{"formula": "Al₂LaPt", "sg": "Cmcm, orthorhombic", "xc": "SevenNet-0 (machine-learned potential)", "cell volume per atom [Å3/atom]": 21.7}
{"formula": "P1̄ In₄Sn₃O₁₂(001) with an Im3̄m Nb(111) overlayer", "xc": "r2SCAN+rVV10", "minimum distance across the interface d_min [Å]": 2.01, "interfacial dipole energy [eV]": -0.786}
{"formula": "AgInSr", "sg": "Imm2, orthorhombic", "case": "(001) biaxial strain, ε = -0.75%", "xc": "PET-OMAD-S (machine-learned potential)", "lowest zone-center optical phonon frequency (negative if imaginary) [cm⁻¹]": 59.23}
{"formula": "Sc4Rh2PdIn", "sg": "R-3m", "xc": "r²SCAN", "real part of the dielectric constant at a wavelength of 633 nm": -1.0, "imaginary part of the dielectric constant at a wavelength of 633 nm": 6.7}